crystal & space group & theory & result \\
\hline
InVO$_{4}$ & I4$_{1}$/a & SCAN & cell volume 262.4 Å³; number of atoms in the cell 24; volume per atom 10.93 Å³ \\
In$_{8}$As$_{7}$Sb & P$\bar{4}$m2 & hybrid DFT (HSE06) & cell volume V (16 atoms) 467.2 Å³; volume per atom 29.20 Å³ \\
AgHgAsS3 & Cc & DFT (r2SCAN) & cell volume (Z = 4) 544.6 Å³; volume per atom 22.69 Å³ \\
W$_{2}$AlNi & Pmm2 & optB86b-vdW & unit cell volume (Z = 1) 57.17 Å³ \\
W$_{10}$O$_{29}$ & P2/m & BEEF-vdW & unit-cell volume (78 atoms) 1112 Å³ \\
Ag2Be2SnS5 & P21/c & r2SCAN+rVV10 & conventional cell volume (40 atoms) 775.2 Å³ \\
Cs$_{3}$F$_{2}$I & P$\bar{3}$m1 & DFT (r2SCAN) & cell volume V (6 atoms) 211.0 Å³ \\
Ga$_{2}$Ge$_{7}$ & P$\bar{4}$3m & DFT (r2SCAN) & conventional cell volume 205.7 Å³; number of atoms in the cell 9 \\
Ru$_{4}$IrCo & P3m1 & BEEF-vdW & unit cell volume 81.69 Å³; number of atoms in the cell 6 \\
Al$_{2}$PAs & R3m & DFT (LDA) & conventional cell volume (hexagonal axes) 253.8 Å³; number of atoms in the cell 12; volume per atom 21.15 Å³ \\
Sb$_{2}$Te$_{2}$S & C2/m & MACE-MPA-0+D3(BJ) (machine-learned potential) & unit cell volume 291.9 Å³; number of atoms in the cell 10; volume per atom 29.19 Å³ \\
Ba$_{2}$CrO$_{4}$ & I4/mmm & DFT-PBEsol & cell volume 199.2 Å³; number of atoms in the cell 14; volume per atom 14.23 Å³ \\
Os$_{2}$TiAl & Fm$\bar{3}$m & DFT (r2SCAN) & unit cell volume 225.3 Å³; number of formula units Z 4 \\
BaCaHfTiO$_{6}$ & I$\bar{4}$ & DFT (LDA) & unit cell volume 247.8 Å³; number of formula units Z 2 \\
CaCd$_{2}$P$_{2}$ & P$\bar{3}$m1 & DFT-PBE & volume of the conventional unit cell 113.8 Å³; number of formula units Z 1 \\
KPt$_{2}$ & Fd$\bar{3}$m & DFT (r2SCAN) & unit cell volume (24 atoms) 465.1 Å³ \\
La$_{8}$Bi$_{2}$SbAs$_{3}$Te$_{2}$ & P$\bar{1}$ & DFT (r2SCAN) & unit cell volume 532.2 Å³; number of formula units Z 1 \\
In$_{11}$S$_{16}$ & P$\bar{4}$m2 & r2SCAN+rVV10 & volume of the unit cell (27 atoms) 636.9 Å³ \\
HfTiMnIr & P4mm & DFT (LDA) & unit cell volume (Z = 1) 57.76 Å³ \\
K2NiF4-type CaNdAlO$_{4}$ & I4mm & DFT (r2SCAN) & unit cell volume 164.4 Å³; number of formula units Z 2; volume per atom 11.74 Å³ \\
AuIn & Fm$\bar{3}$m & DFT (r2SCAN) & cell volume V (Z = 4) 183.0 Å³ \\
TiNH & F$\bar{4}$3m & TPSS & volume of the unit cell 102.1 Å³; number of atoms in the cell 12 \\
orthorhombic BaI$_{2}$ & - & DFT (r2SCAN) & unit-cell volume (12 atoms) 518.5 Å³ \\
HfV2C2 & Immm & SevenNet-l3i5 (machine-learned potential) & unit cell volume (Z = 2) 121.4 Å³ \\
TaS & Pnma & PET-MAD-S 1.6 (machine-learned potential) & volume of the unit cell 127.3 Å³; number of formula units Z 4; volume per atom 15.91 Å³ \\
Na$_{2}$LiIrCl$_{6}$ & R3 & DFT (r2SCAN) & unit-cell volume (hexagonal axes) 711.0 Å³; number of formula units Z 3; volume per atom 23.70 Å³ \\
Cu$_{3}$BiTe$_{4}$ & C2/m & hybrid DFT (HSE06) & unit cell volume 401.6 Å³; number of formula units Z 2; volume per atom 25.10 Å³ \\
Ra$_{3}$Ga$_{3}$NbSi$_{2}$O$_{14}$ & C2 & DFT (r2SCAN) & unit cell volume 675.3 Å³; number of formula units Z 2 \\
quartz (SiO$_{2}$) & P3$_{1}$21 & non-SCC DFTB (tight binding) & unit cell volume (9 atoms) 110.6 Å³; volume per atom 12.29 Å³ \\
L12 TiAl$_{3}$ & - & MACE-MPA-0 (machine-learned potential) & cell volume V 62.10 Å³; number of atoms in the cell 4 \\
InAl$_{4}$Sb$_{5}$ & R3m & r2SCAN+rVV10 & unit cell volume (hexagonal axes) 910.5 Å³; number of formula units Z 3 \\
TlBaSe$_{2}$ & I$\bar{4}$2m & r2SCAN+rVV10 & conventional cell volume 478.6 Å³; number of formula units Z 4 \\